Computed values

Calculations on the (10$\bar{1}$4) 3R-CaGe$_{2}$ surface (terminated by Ge over Ca) with r²SCAN yield an outward relaxation of surface Ge atoms relative to the slab center of -0.12 Å. With r²SCAN, we obtain for MgLaBa$_{2}$ [P4mm, No. 99] a formation energy of 0.01 eV atom⁻¹. With r²SCAN, we obtain for AlInN$_{2}$ [Pna2$_{1}$, No. 33] (calculated at 300 K) a lattice thermal conductivity along the a axis of 50 W m⁻¹ K⁻¹, a phonon thermal conductivity along b of 54 W m⁻¹ K⁻¹ and a κ$_{L}$,c of 53 W m⁻¹ K⁻¹. Calculations on SmLiP$_{4}$O$_{12}$ [C2/c, No. 15] (calculated at 600 K) with r²SCAN yield a κ$_{L}$ of 1.9 W m⁻¹ K⁻¹, a κ$_{L}$ (isotopically pure) of 1.9 W m⁻¹ K⁻¹, a polycrystalline lattice thermal conductivity (100 nm grain size) of 1.6 W m⁻¹ K⁻¹, a phonon thermal diffusivity of 0.67 mm²/s, a volumetric specific heat at constant volume of 2.79 MJ/(m³ K) and a C$_{v}$-weighted anharmonic phonon linewidth as % of frequency of 3.9.